Calculated properties

compound  symmetry  theory  result
trigonal Co-Ag-Cu-Al compound CoAgCu2Al6  P3m1  DFT (PBEsol)  cell volume V (Z = 1) 148.6 Å³; volume per atom 14.86 Å³
orthorhombic Ni-Au compound NiAu2  Cmmm  DFT (r2SCAN)  cell volume V (12 atoms) 183.1 Å³
monoclinic rubidium calcium lead oxide Rb2CaPbO4  C2/m  DFT (r2SCAN)  cell volume V (16 atoms) 268.8 Å³
hexagonal rubidium fluoride RbF  P63/mmc  DFT (r2SCAN)  cell volume V 109.1 Å³; number of atoms in the cell 4; volume per atom 27.28 Å³
Na3MoO4  I-42m  DFT (PBEsol)  cell volume V (16 atoms) 240.0 Å³; volume per atom 15.00 Å³
Ba2NiWO6  Fm-3m  r²SCAN+U  cell volume V (Z = 4) 528.8 Å³; volume per atom 13.22 Å³
tetragonal LaAg16Ga8Al7Se32  P-4  HSEsol  cell volume V (64 atoms) 1569 Å³
orthorhombic CsHgOBr  Cmcm  r²SCAN+rVV10  cell volume V 459.5 Å³; number of atoms in the cell 16
CaRuAl2  P4/mmm  DFT (r2SCAN)  cell volume V (Z = 1) 72.48 Å³
hexagonal ScAl2BC3  P63/mmc  DFT (r2SCAN)  cell volume V 175.8 Å³; number of formula units Z 2; volume per atom 12.56 Å³
hexagonal yttrium copper silicide YCuSi  P-6m2  DFT (PBEsol)  cell volume V (3 atoms) 53.90 Å³
tetragonal zinc hafnium nitride ZnHfN2  I-42d  DFT (PBEsol)  cell volume V 213.1 Å³; number of formula units Z 4
D022 TaAl3  -  revPBE  cell volume V (8 atoms) 129.3 Å³
monoclinic Ti-Mo compound Ti2Mo3  C2/m  DFT (r2SCAN)  cell volume V (10 atoms) 158.6 Å³
monoclinic barium tin oxide BaSn2O3  C2/c  DFT (r2SCAN)  cell volume V (24 atoms) 501.8 Å³; volume per atom 20.91 Å³
pyrochlore Sc2Si2O7  -  rSCAN  cell volume V (Z = 8) 800.6 Å³; volume per atom 9.097 Å³